Calculated properties

At the DFT-r2SCAN level, RhAsTe (P2_13) shows an entropy of lattice vibrations at 50 K of 6.0 J/(mol K), an entropy of lattice vibrations at 100 K of 26.7 J/(mol K), an entropy of lattice vibrations at 200 K of 65.4 J/(mol K), an entropy of lattice vibrations at 298 K of 92.4 J/(mol K), an entropy of lattice vibrations at 600 K of 143.1 J/(mol K) and an entropy of lattice vibrations at 1000 K of 180.9 J/(mol K).